Calculated properties

PET-OMat-S (machine-learned potential) run on Al₃InSb₅Sc [#44] finished: cell volume = 652.0 Å³, number of atoms in the cell = 20, volume per atom = 32.60 Å³
DFT (PBE) run on CoCuZr₂ [#6] finished: cell volume (Z = 1) = 68.12 Å³
MACE-MPA-0 (machine-learned potential) run on AlYGaSn [Pmmm] finished: cell volume (4 atoms) = 87.34 Å³
DFT (PBEsol) run on Hg₆SSe₅ [#146] finished: cell volume (hexagonal axes) = 1017 Å³, number of formula units Z = 3
rev-vdW-DF2 run on W2ZrS5Te [Cm] finished: cell volume (Z = 2) = 375.3 Å³, volume per atom = 20.85 Å³
r2SCAN meta-GGA run on Mn5Pt2S12 [I41/amd] finished: cell volume = 1461 Å³, number of atoms in the cell = 76
r²SCAN+rVV10 run on Cl₅Cs₃Zn [#17] finished: cell volume = 566.8 Å³, number of atoms in the cell = 18, volume per atom = 31.49 Å³
HSE06 hybrid DFT run on Zr5V [C2/m] finished: cell volume = 258.8 Å³, number of atoms in the cell = 12, volume per atom = 21.57 Å³
r2SCAN meta-GGA run on Y2Rh3CuGe4 [P-4m2] finished: cell volume = 174.8 Å³, number of formula units Z = 1
SevenNet-0 (machine-learned potential) run on CdGePb₂Rh₂ [#42] finished: cell volume = 496.7 Å³, number of formula units Z = 4, volume per atom = 20.70 Å³
DFT-LDA run on HfSTe [#156] finished: cell volume (3 atoms) = 72.95 Å³
PET-MAD-S 1.6 (machine-learned potential) run on InGaAl2Sb2As2 [Cm] finished: cell volume (16 atoms) = 434.9 Å³
r2SCAN meta-GGA run on CdLa₄Ni [#216] finished: cell volume = 2840 Å³, number of atoms in the cell = 96
r²SCAN+rVV10 run on Hf₃Ir₂Ru₄Sc₃ [#123] finished: cell volume = 198.1 Å³, number of formula units Z = 1
PW91 run on C₄GePb₅ [#160] finished: cell volume (hexagonal axes) = 673.9 Å³, number of atoms in the cell = 30, volume per atom = 22.46 Å³
HSE06 hybrid DFT run on STe₃Zn₄ [#121] finished: cell volume = 423.8 Å³, number of formula units Z = 2, volume per atom = 26.49 Å³
DFT-LDA run on S₈Sn₃Zr [#10] finished: cell volume (Z = 1) = 258.8 Å³
DFT (PBE) run on MoSi₂ [#69] finished: cell volume = 163.0 Å³, number of formula units Z = 4, volume per atom = 13.59 Å³
DFT (PBE) run on wurtzite GaSb [P63mc] finished: cell volume (Z = 2) = 120.1 Å³
DFT (PBEsol) run on Ga₂MnO₄ [#82] finished: cell volume = 187.5 Å³, number of atoms in the cell = 14
r²SCAN+rVV10 run on As₃Ba₄KO [#140] finished: cell volume = 1113 Å³, number of atoms in the cell = 36
vdW-DF-C09 run on C15 Co₂La finished: cell volume = 364.5 Å³, number of atoms in the cell = 24
optPBE-vdW run on AuSi₃Sr [#42] finished: cell volume (Z = 4) = 401.2 Å³
PBEsol+U run on Cd₆FNSi₂ [#225] finished: cell volume (Z = 4) = 764.8 Å³
r2SCAN meta-GGA run on C₂N₂NiSr [#141] finished: cell volume = 380.4 Å³, number of formula units Z = 4
BEEF-vdW run on NaZr2BiTe2 [R-3m] finished: cell volume (hexagonal axes, Z = 3) = 515.2 Å³
MACE-MPA-0 (machine-learned potential) run on Al₂GaNb [#119] finished: cell volume (8 atoms) = 123.7 Å³
DFT-LDA run on HfO₂ [#137] finished: cell volume = 63.52 Å³, number of atoms in the cell = 6
HSE06 hybrid DFT run on Cu₂MgS₄Si [#121] finished: cell volume (16 atoms) = 302.7 Å³
r²SCANh run on claudetite (As2O3) [P21/c] finished: cell volume (Z = 4) = 325.4 Å³
r²SCAN+U run on O₇SnV₂ [#205] finished: cell volume = 674.4 Å³, number of atoms in the cell = 40
r2SCAN meta-GGA run on CoSb₂ [#140] finished: cell volume = 229.7 Å³, number of atoms in the cell = 12, volume per atom = 19.14 Å³